Task: estimate the DFT-r2SCAN result for Sr3Ag11 (Immm).
Answer: enthalpy of formation -0.19 eV atom⁻¹

Q: What does HSE06+SOC give for conduction electrons in monoclinic C12H18BaN8O10 (C2) (remark: The electrons are so heavy that they may hop rather than move in bands, which the calculation assumes)?
A: The peak thermoelectric power factor per relaxation time at room temperature is 6.2 ×10¹⁰ W/(m K² s), the peak thermoelectric power factor per relaxation time at 600 K is 8.5 ×10¹⁰ W/(m K² s) and the peak thermoelectric power factor per relaxation time at 900 K is 8.2 ×10¹⁰ W/(m K² s).

Task: estimate the DFT-PBEsol result for CdInBr3 (Pnma) (on the lattice of MgInBr3).
Answer: electron effective mass m* 0.57 m_e

Q: What does r²SCAN+rVV10 give for orthorhombic Ba2Bi2Ca (Cmc21)?
A: The electron effective mass along the a axis is 0.21 m_e, the effective mass of electrons along the crystallographic c axis is 0.65 m_e and the me* along b is 0.72 m_e.

Q: What does DFT-HSE06 give for orthorhombic Ca2SnO4 (calcium orthostannate) (Pbam)?
A: The lattice thermal conductivity along the most conductive direction at room temperature from the Boltzmann transport equation with HSE06 is 15.84 W/m-K.

Q: What does DFT-r2SCAN give for tetragonal AlCo4Fe3 (P4/mmm)?
A: The αa (300 K) is 8.4 ×10⁻⁶ K⁻¹, the αb (300 K) is 8.4 ×10⁻⁶ K⁻¹ and the coefficient of thermal expansion (CTE) in the c direction at room temperature is 8.7 ×10⁻⁶ K⁻¹.

Task: estimate the DFT-PBEsol result for tetragonal Ag5BrI4 (I4/mmm) ((110) plane strained biaxially by -1%).
Answer: average high-frequency dielectric constant 7.969 and long-wavelength index of refraction (isotropic average) 2.823

Q: What does r²SCAN shifted to the HSE06 gap give for orthorhombic F3KO3Rb2W (Fmm2)?
A: The refractive index extrapolated to infinite wavelength is 1.64, the clamped-ion dielectric permittivity ε(∞) is 2.71, the refractive index at 589 nm is 1.67, the Δn (long-wavelength limit) is 0.223, the birefringence Δn at 589 nm is 0.246 and the Abbe number Vd is 41.